Calculated properties

PBEsol+D3 run on Ge2N2O (space group Imm2, #44) finished: cell volume V = 133.2 Å³, number of formula units Z = 2
CHGNet 0.3.0 (machine-learned potential) run on AlNi (space group R-3m, #166) finished: unit cell volume (hexagonal axes) = 156.2 Å³, number of atoms in the cell = 12
PET-MAD-S 1.6 (machine-learned potential) run on GaAlAg2S2Te2 (space group C2, #5) finished: unit cell volume = 410.3 Å³, number of formula units Z = 2
r2SCAN run on MnNdSi (space group P4/nmm, #129) finished: cell volume (Z = 2) = 125.9 Å³
SCAN+rVV10 run on InAuI4 (space group I-4, #82) finished: volume of the unit cell = 465.9 Å³, number of formula units Z = 2
vdW-DF2 run on Lu4Te5S (space group Pm) finished: unit cell volume = 350.4 Å³, number of atoms in the cell = 10, volume per atom = 35.04 Å³
r2SCAN run on beta-NaFeO2-type MgSiN2 finished: unit cell volume (Z = 4) = 169.6 Å³
Stillinger-Weber (force field) run on ordered Hg0.5Zn0.5Se (space group P63mc, #186) finished: cell volume (8 atoms) = 202.2 Å³
r2SCAN run on AgPdF4 (space group C2/m, #12) finished: volume of the unit cell (Z = 2) = 175.4 Å³
r2SCAN run on PtYSi (space group Pnma, #62) finished: unit-cell volume (Z = 4) = 223.4 Å³
r2SCAN run on Zr2Ni17 (space group R-3m) finished: unit cell volume (hexagonal axes) = 668.6 Å³, number of atoms in the cell = 57
PBE run on Zn2SnCuO4 (space group C2/m, #12) finished: conventional cell volume (16 atoms) = 212.9 Å³, volume per atom = 13.30 Å³